Computed values

MgAsS3 (C2/m, no. 12)
functional: r²SCAN+rVV10
average second-order on-site IFC of Mg atoms: 78 N/m
average second-order on-site IFC of As atoms: 327 N/m
average second-order on-site IFC of S atoms: 132 N/m

AgGaSnSe4 (I-4)
functional: r²SCAN+rVV10
average second-order on-site IFC of Ag atoms: 52 N/m
average second-order on-site IFC of Ga atoms: 151 N/m
average second-order on-site IFC of Sn atoms: 192 N/m
average second-order on-site IFC of Se atoms: 122 N/m

CuZn2MnSe4 (I-42m, no. 121)
functional: r²SCAN
average second-order on-site IFC of Cu atoms: 79 N/m
average second-order on-site IFC of Zn atoms: 93 N/m
average second-order on-site IFC of Mn atoms: 117 N/m
average second-order on-site IFC of Se atoms: 126 N/m

CsKC4N6 (C2/c, no. 15)
functional: r²SCAN
average second-order on-site IFC of Cs atoms: 28 N/m
average second-order on-site IFC of K atoms: 32 N/m
average second-order on-site IFC of C atoms: 921 N/m
average second-order on-site IFC of N atoms: 597 N/m

BaZnSi (P6_3/mmc, no. 194)
functional: r²SCAN
average second-order on-site IFC of Ba atoms: 55 N/m
average second-order on-site IFC of Zn atoms: 75 N/m
average second-order on-site IFC of Si atoms: 88 N/m

BaAlH5 (Pna2_1, no. 33)
functional: r²SCAN
average second-order on-site IFC of Ba atoms: 69 N/m
average second-order on-site IFC of Al atoms: 241 N/m
average second-order on-site IFC of H atoms: 69 N/m

AlSnO(BO3) (Pnma)
functional: r²SCAN
average second-order on-site IFC of Al atoms: 326 N/m
average second-order on-site IFC of Sn atoms: 177 N/m
average second-order on-site IFC of B atoms: 624 N/m
average second-order on-site IFC of O atoms: 333 N/m

LiZrNiGa (F-43m, no. 216)
functional: r²SCAN
average second-order on-site IFC of Li atoms: 75 N/m
average second-order on-site IFC of Zr atoms: 199 N/m
average second-order on-site IFC of Ni atoms: 118 N/m
average second-order on-site IFC of Ga atoms: 122 N/m

carlfriesite (CaTe3O8)
functional: r²SCAN
average second-order on-site IFC of Ca atoms: 114 N/m
average second-order on-site IFC of Te atoms: 479 N/m
average second-order on-site IFC of O atoms: 212 N/m

FeSb2Se4 (C2/m, no. 12)
functional: r²SCAN+rVV10
average second-order on-site IFC of Fe atoms: 70 N/m
average second-order on-site IFC of Sb atoms: 96 N/m
average second-order on-site IFC of Se atoms: 87 N/m

alpha-NaCoO2
functional: r²SCAN+U
average second-order on-site IFC of Na atoms: 91 N/m
average second-order on-site IFC of Co atoms: 480 N/m
average second-order on-site IFC of O atoms: 256 N/m

Mn2P2S7 (C2)
functional: r²SCAN
average second-order on-site IFC of Mn atoms: 100 N/m
average second-order on-site IFC of P atoms: 357 N/m
average second-order on-site IFC of S atoms: 155 N/m